{"formula": "IrK3O6Rb2", "sg": "C2/m, No. 12", "xc": "r2SCAN", "magnetization M [μ_B/atom]": 0.00}
{"formula": "BaCoF5", "sg": "C2/m, No. 12", "xc": "r2SCAN+U", "magnetization M [μ_B/atom]": 0.00}
{"formula": "Bi2RuFeO6", "sg": "P4/mmm", "case": "at 5 GPa", "xc": "r2SCAN", "magnetization M [μ_B/atom]": 0.62}
{"formula": "Au5Ge2As3", "sg": "P-1", "xc": "r2SCAN+rVV10", "magnetization M [μ_B/atom]": 0.00}
{"formula": "MnPdGa2", "sg": "P4/mmm", "xc": "r2SCAN", "magnetization M [μ_B/atom]": 0.00}
{"formula": "CaLaNiO4", "sg": "I4mm, No. 107", "xc": "r2SCAN+U", "magnetization M [μ_B/atom]": 0.14}
{"formula": "Co2In3", "sg": "P-3m1, No. 164", "xc": "WC", "magnetization M [μ_B/atom]": 0.13}
{"formula": "CuRh2Sb", "sg": "Fm-3m, No. 225", "xc": "r2SCAN+rVV10", "magnetization M [μ_B/atom]": 0.05}
{"formula": "MoN6Zr3", "sg": "P21, No. 4", "xc": "r2SCAN", "magnetization M [μ_B/atom]": 0.00}
{"formula": "GaMn6N2Ni", "sg": "Fm-3m, No. 225", "xc": "r2SCAN", "magnetization M [μ_B/atom]": 2.11}
{"formula": "CuFe2Rh5", "sg": "I4/mmm, No. 139", "xc": "mBEEF", "magnetization M [μ_B/atom]": 0.03}
{"formula": "Dy3Te2Tl", "sg": "Immm, No. 71", "xc": "r2SCAN", "remark": "4f moments left out", "magnetization M [μ_B/atom]": 0.00}
{"formula": "CoI6Sn2", "sg": "C2/m, No. 12", "xc": "PBEsol+SOC", "magnetization M [μ_B/atom]": 0.33}
{"formula": "Na2InPuBr8", "sg": "P2/m", "xc": "r2SCAN+U", "magnetization M [μ_B/atom]": 0.00}
{"formula": "NiO9Ti3Zn2", "sg": "P-3, No. 147", "xc": "r2SCAN", "remark": "the magnetic order is undecided", "magnetization M [μ_B/atom]": 0.13}
{"formula": "Au2CoLa8", "sg": "C2/m, No. 12", "xc": "r2SCAN", "magnetization M [μ_B/atom]": 0.14}